[r2SCAN+rVV10] SnGeMoSiO6 [R3]: volume of the unit cell (hexagonal axes, 30 atoms) = 417.9 Å³
[LDA] Co-V compound CoV [#221]: unit cell volume (Z = 1) = 22.60 Å³
[r²SCAN] Cs-Pt-Bi compound CsPt3Bi [#63]: unit-cell volume = 571.2 Å³, number of formula units Z = 4
[GGA-PBEsol] hafnium zirconium nitride (HfZr5N6) [#12]: conventional cell volume = 281.5 Å³, number of atoms in the cell = 24
[r²SCAN] CuGaSi2As4 [#121]: cell volume V = 336.8 Å³, number of atoms in the cell = 16, volume per atom = 21.05 Å³
[r²SCAN] Co-Sn compound Co5Sn7 [#107]: unit cell volume = 424.8 Å³, number of formula units Z = 2
[r²SCAN] titanium tantalum niobium germanide (Ti3Ta2NbGe4) [#38]: conventional cell volume (Z = 2) = 323.6 Å³
[SCAN+rVV10] SrCa2SSe2 [#71]: cell volume V (12 atoms) = 316.8 Å³
[LDA] hafnium gallium arsenide (HfGaAs) [#129]: unit cell volume = 106.6 Å³, number of atoms in the cell = 6, volume per atom = 17.77 Å³
[r²SCAN] cesium copper iridium oxide (Cs2Cu2IrO6) [#166]: volume of the conventional unit cell (hexagonal axes, 33 atoms) = 543.8 Å³
[HSE] orthorhombic lanthanum tantalate: unit cell volume = 328.6 Å³, number of atoms in the cell = 24
[HISS] rock-salt hafnium nitride: unit-cell volume (8 atoms) = 91.71 Å³, volume per atom = 11.46 Å³